ZrNb2 in I4/mmm, no. 139 was studied in r2SCAN, where its E_hull equals 55 meV atom⁻¹, its cohesive energy equals 6.13 eV per atom, its D(E_F) equals 1.36 per eV per atom, its γ_bare equals 9.63 mJ/(mol K²) and its crystallographic density D_x equals 7.77 g/cm³.
Within PBEsol+DMFT, Zr6PdSe2 in P-62m, no. 189 (at 5 gigapascals) is found to have a linear specific heat coefficient γ of 11.079 mJ/(mol K²).
Nb2FeRh9 in P4/mmm was studied in r2SCAN, where its E_hull equals 12 meV atom⁻¹, its cohesive energy equals 5.96 eV per atom, its D(E_F) equals 0.61 per eV per atom, its γ_bare equals 17.2 mJ/(mol K²) and its crystallographic density D_x equals 11.42 g/cm³.
Within r2SCAN, Y3Pd4Al2 in C2/m, no. 12 is found to have an E_hull of 42 meV atom⁻¹, a cohesive energy of 4.89 eV per atom, a D(E_F) of 0.54 per eV per atom, a γ_bare of 11.34 mJ/(mol K²) and a crystallographic density D_x of 6.77 g/cm³.
C40 TaSi2 in P6422 was studied in PBEsol+SOC, where its Δ_SC equals 0.067 meV, its London penetration depth λ_L equals 67 nm, its coherence length in the superconducting state equals 970 nm, its γ (with electron-phonon mass enhancement) equals 3.5 mJ/(K² mol of formula units), its D(E_F) including both spins equals 0.36 per eV per atom and its ħΩ_p equals 3.5 eV. Measurements on it find a Sommerfeld coefficient of 3.21 mJ/(mol K²) (low-temperature specific heat) and a plasma energy of 2.7 eV (optical).
Within r2SCAN, Cu2AgGa in Pmmn is found to have an E_hull of 85 meV atom⁻¹, a cohesive energy of 3.38 eV per atom, a D(E_F) of 0.30 per eV per atom, a γ_bare of 2.84 mJ/(mol K²) and a crystallographic density D_x of 9.16 g/cm³.
Ba2Ta15O32 in R-3, no. 148 was studied in r2SCAN, where its E_hull equals 0.0 meV atom⁻¹, its cohesive energy equals 7.39 eV per atom, its D(E_F) equals 0.20 per eV per atom, its γ_bare equals 23.5 mJ/(mol K²), its crystallographic density D_x equals 9.30 g/cm³ and its energy of formation including the spin-orbit interaction equals -3.009 eV per atom.
Within r²SCAN+rVV10, amorphous Hf94Ti6 oxide (remark: a learned potential made the glass) is found to have a S_vib(300 K) of 2.43 k_B per atom and a ZPE of 67.9 meV atom⁻¹.
TiP in I41md, no. 109 was studied in PBEsol+DMFT, where its linear specific heat coefficient γ equals 6.576 mJ/(mol K²).
Within r²SCAN+rVV10, amorphous Ga12Ge24Se64 (remark: a learned potential made the glass) is found to have a S_vib(300 K) of 4.69 k_B per atom and a ZPE of 28.5 meV atom⁻¹.
Within r²SCAN+U, RbK2Mn2F7 in I4/mmm is found to have a heat capacity at constant volume (50 K) of 88 J/(mol K), a heat capacity at constant volume (100 K) of 178 J/(mol K), a heat capacity at constant volume (200 K) of 250 J/(mol K), a heat capacity at constant volume (298 K) of 274 J/(mol K), a heat capacity at constant volume (600 K) of 293 J/(mol K) and a heat capacity at constant volume (1000 K) of 296 J/(mol K).
MoHS in P21/m, no. 11 was studied in r²SCAN+rVV10, where its E_hull equals 85 meV atom⁻¹, its cohesive energy equals 4.22 eV per atom, its D(E_F) equals 0.31 per eV per atom, its γ_bare equals 2.19 mJ/(mol K²) and its crystallographic density D_x equals 4.96 g/cm³.
Ti2CuB2 in Cmmm, no. 65 was studied in r2SCAN, where its E_hull equals 25 meV atom⁻¹, its cohesive energy equals 5.84 eV per atom, its D(E_F) equals 0.36 per eV per atom, its γ_bare equals 4.20 mJ/(mol K²) and its crystallographic density D_x equals 5.58 g/cm³.
FeNi2 in Pnma was studied in r2SCAN, where its E_hull equals 20 meV atom⁻¹, its cohesive energy equals 4.76 eV per atom, its D(E_F) equals 0.55 per eV per atom, its γ_bare equals 3.90 mJ/(mol K²) and its crystallographic density D_x equals 8.70 g/cm³. In the lab, FeNi2 (awaruite, Pm-3m) shows a density of 8.1 g/cm³ (natural mineral, specific gravity, minor Co, S and SiO2).
PdWS2Se2 in C2/m, no. 12 was studied in PBEsol+DMFT, where its linear specific heat coefficient γ equals 7.644 mJ/(mol K²).
Ni5Sn7 in I4mm, no. 107 was studied in r2SCAN, where its E_hull equals 72 meV atom⁻¹, its cohesive energy equals 3.94 eV per atom, its D(E_F) equals 0.35 per eV per atom, its γ_bare equals 9.7 mJ/(mol K²), its crystallographic density D_x equals 8.58 g/cm³ and its energy of formation including the spin-orbit interaction equals -0.099 eV per atom.
Hf3MnN in Cmcm, no. 63 was studied in r2SCAN, where its E_hull equals 37 meV atom⁻¹, its cohesive energy equals 6.27 eV per atom, its D(E_F) equals 0.66 per eV per atom, its γ_bare equals 7.80 mJ/(mol K²), its crystallographic density D_x equals 12.21 g/cm³ and its energy of formation including the spin-orbit interaction equals -0.852 eV per atom.
Cu2Au2Ge in C2/m, no. 12 was studied in r2SCAN, where its E_hull equals 134 meV atom⁻¹, its cohesive energy equals 3.61 eV per atom, its D(E_F) equals 0.26 per eV per atom, its γ_bare equals 3.05 mJ/(mol K²), its crystallographic density D_x equals 13.03 g/cm³ and its energy of formation including the spin-orbit interaction equals 0.083 eV per atom.
Within PBEsol+DMFT, HfNb2WN4 in Pmm2, no. 25 is found to have a linear specific heat coefficient γ of 4.440 mJ/(mol K²).
fluorite-type CoSi2 was studied in r2SCAN, where its mean linear expansion coefficient α at 300 K equals 7.822 ppm/°C, its Gruneisen gamma at 300 K equals 1.673, its isobaric heat capacity at 300 K equals 64.23 J/(mol K) and its third-law entropy at 298.15 K equals 59.43 J/(mol K). Measurements on it find a linear thermal expansion coefficient of 10.1 10⁻⁶/K (CaF2 type), a heat capacity of 15.62 cal/(mol K) (293 K) and a standard entropy of 15.3 cal/(mol K) (CaF2 type, 298 K).
AuCu3-type PrSn3 was studied in r2SCAN (remark: 4f levels left out), where its E_hull equals 42 meV atom⁻¹, its D(E_F) equals 0.64 per eV per atom, its γ_bare equals 6.00 mJ/(mol K²), its crystallographic density D_x equals 7.56 g/cm³ and its energy of formation including the spin-orbit interaction equals -0.486 eV per atom. Experimentally, PrSn3 (Pm-3m) has a formation enthalpy of -55.94 kcal/mol (AuCu3 type, 298 K, DTA).
YMgAg in Pnma, no. 62 was studied in r2SCAN, where its E_hull equals 25 meV atom⁻¹, its cohesive energy equals 3.16 eV per atom, its D(E_F) equals 0.61 per eV per atom, its γ_bare equals 4.29 mJ/(mol K²) and its crystallographic density D_x equals 5.23 g/cm³.
Within PET-OMAD-S (machine-learned potential), RuZr in R-3m, no. 166 is found to have a mean linear expansion coefficient α at 300 K of 6.699 ppm/°C, a Gruneisen gamma at 300 K of 1.594, an isobaric heat capacity at 300 K of 47.46 J/(mol K) and a third-law entropy at 298.15 K of 62.98 J/(mol K).
Within r2SCAN, Ni3Zn2In in P4/mmm, no. 123 is found to have an E_hull of 64 meV atom⁻¹, a cohesive energy of 3.40 eV per atom, a D(E_F) of 0.55 per eV per atom, a γ_bare of 7.74 mJ/(mol K²) and a crystallographic density D_x of 9.15 g/cm³.